Simulation summary

## Tb(NO3)3 (space group P21/c)
r2SCAN+rVV10 results
in-plane me*: 2.8 m₀
electron DOS mass mde: 3.4 m₀
300 K effective density of conduction-band states NC: 1.6e+20 cm⁻³
CB1–CB2 separation: 0.06 eV
hole mass: 14 m₀
in-plane effective mass of holes: 10 m₀

## C13H11NNiO6 (space group P-1)
r2SCAN+rVV10 results
in-plane me*: 13 m₀
electron DOS mass mde: 9.0 m₀
300 K effective density of conduction-band states NC: 6.7e+20 cm⁻³
CB1–CB2 separation within the CBM spin channel: 0.04 eV
in-plane effective mass of holes: 38 m₀
hole density-of-states effective mass: 17 m₀